Simulation summary

compound  space group  theory  remark  total magnetic moment per formula unit [μB]
MgZn3S4  P-43m  r²SCAN  -  0.00
Cu2Cr3TeS4  P6/mmm  r²SCAN  -  0.00
Ba3CaAl8O16  P-31m  r²SCAN  -  0.00
Ni4La2GeSb3  P-4m2  r²SCAN  -  0.00
TiPt4InSi  P4/mmm  r²SCAN  -  0.00
thortveitite-type Mn2As2O7  -  HSE  not the ground state  10.00
La2MnIrN4  P3121  r²SCAN  -  1.96
Mo2Ti3  I4/mmm  r²SCAN  -  0.58
Ge3TeSe2  P3m1  vdW-DF3-opt2  -  0.00
TaVS2  R-3m  LDA  doubtful  0.00
Sr6PtZn2  P21/c  r²SCAN  -  0.24
Fe24LiK6S26Cl  Pmm2  r²SCAN  -  0.00
TaMnNi2  I4/mmm  GGA-PBEsol  -  2.22
Ac2HPO2  Pbcm  r2SCAN+D4  -  0.00
RhFe3  Fm-3m  GGA-PBE  -  9.19
MoRb2Br5I  I4mm  mBEEF  other calculations of this phase find no net moment  2.00